PbSnTe$_2$ (No. 166); LDA+SOC; cell volume V (hexagonal axes) 750.0 Å³; number of formula units Z 6
TaTiW$_2$ (No. 35); PET-OMat-S (machine-learned potential); cell volume V 134.3 Å³; number of formula units Z 2
PbHgS2 (P4/mmm); PET-OMat-S (machine-learned potential); cell volume V 205.0 Å³; number of formula units Z 2
C$_2$Hf$_3$Te$_2$Ti (No. 164); SevenNet-l3i5 (machine-learned potential); cell volume V 276.7 Å³; number of formula units Z 2
Ag$_2$GeSe$_2$Te (No. 36); DFT-LDA; cell volume V 625.7 Å³; number of formula units Z 4; volume per atom 26.07 Å³
HgZnSSe (P3m1); PET-MAD-S 1.6 (machine-learned potential); cell volume V 97.25 Å³; number of formula units Z 1
ordered In$_{0.5}$Ga$_{0.5}$P$_{0.5}$Sb$_{0.5}$ (No. 17); PBE0-1/3; cell volume V (8 atoms) 214.1 Å³
CH$_4$ (No. 217); optB88-vdW; cell volume V 91.03 Å³; number of atoms in the cell 10; volume per atom 9.103 Å³